Calculations on Zr2NiSi in Amm2 with r²SCAN yield a single-crystal elastic constant C44 of 77.6 GPa, a single-crystal elastic constant C55 of 82.3 GPa and a single-crystal elastic constant C66 of 109 GPa.

With r²SCAN+rVV10, we obtain for C4H6Ag2Mo4N6O13 in P-1 a single-crystal elastic constant C44 of 18.8 GPa, a single-crystal elastic constant C55 of 25.6 GPa, a single-crystal elastic constant C66 of 16.8 GPa, a single-crystal elastic constant C14 of -8.2 GPa, a single-crystal elastic constant C15 of 13.3 GPa and a single-crystal elastic constant C16 of -4.1 GPa.

With r²SCAN, we obtain for SrNi5P2 in Immm a single-crystal elastic constant C44 of 32.1 GPa, a single-crystal elastic constant C55 of 69.9 GPa and a single-crystal elastic constant C66 of 71.1 GPa.

With r²SCAN, we obtain for La4RhPtAu2 in P2/m a single-crystal elastic constant C46 of 10.8 GPa.

Calculations on B4Be3Li6O12 in P-1, no. 2 with r²SCAN yield a single-crystal elastic constant C44 of 59.3 GPa, a single-crystal elastic constant C55 of 86.2 GPa, a single-crystal elastic constant C66 of 54.1 GPa, a single-crystal elastic constant C14 of -12.7 GPa, a single-crystal elastic constant C15 of 4.5 GPa and a single-crystal elastic constant C16 of 7.7 GPa.

Calculations on Sc3Pd4Zn2 intermetallic in C2/m, no. 12 with r²SCAN yield a single-crystal elastic constant C44 of 17.5 GPa, a single-crystal elastic constant C55 of 42.1 GPa, a single-crystal elastic constant C66 of 34.7 GPa, a single-crystal elastic constant C15 of 5.8 GPa, a single-crystal elastic constant C25 of 10.5 GPa and a single-crystal elastic constant C35 of 6.1 GPa.

Calculations on Nb2FeSi2 in C2/m with r²SCAN yield a single-crystal elastic constant C44 of 135 GPa, a single-crystal elastic constant C55 of 122 GPa, a single-crystal elastic constant C66 of 137 GPa, a single-crystal elastic constant C15 of 5.2 GPa, a single-crystal elastic constant C25 of 0.2 GPa and a single-crystal elastic constant C35 of 15.3 GPa.

With r²SCAN+U, we obtain for sodium chromium pyrophosphate in P21/c, no. 14 a single-crystal elastic constant C44 of 93.1 GPa, a single-crystal elastic constant C55 of 45.4 GPa, a single-crystal elastic constant C66 of 63.1 GPa, a single-crystal elastic constant C15 of -5.8 GPa, a single-crystal elastic constant C25 of -10.8 GPa and a single-crystal elastic constant C35 of 2.4 GPa.

With r²SCAN, we obtain for In12Ga3Sn in Pmmm a single-crystal elastic constant C44 of -0.3 GPa, a single-crystal elastic constant C55 of 16.0 GPa and a single-crystal elastic constant C66 of 1.8 GPa.

Calculations on Ti3Rh4Zn intermetallic in P4/mmm, no. 123 with r²SCAN (remark: elastically unstable) yield a single-crystal elastic constant C11 of 302 GPa, a single-crystal elastic constant C12 of 132 GPa, a single-crystal elastic constant C13 of 175 GPa, a single-crystal elastic constant C33 of 265 GPa, a single-crystal elastic constant C44 of 80.5 GPa and a single-crystal elastic constant C66 of -37.8 GPa.

Calculations on ScNb5C6 in C2/m with r²SCAN yield a single-crystal elastic constant C44 of 230 GPa, a single-crystal elastic constant C55 of 229 GPa, a single-crystal elastic constant C66 of 207 GPa, a single-crystal elastic constant C15 of -33.0 GPa, a single-crystal elastic constant C25 of 34.3 GPa and a single-crystal elastic constant C35 of 0.2 GPa.

Calculations on ordered Mg0.2Zn0.8Te in P3m1, no. 156 with r²SCAN+rVV10 yield a single-crystal elastic constant C11 of 78.8 GPa, a single-crystal elastic constant C12 of 36.3 GPa, a single-crystal elastic constant C13 of 27.5 GPa, a single-crystal elastic constant C33 of 97.0 GPa, a single-crystal elastic constant C44 of 16.4 GPa and a single-crystal elastic constant C14 of 0.3 GPa.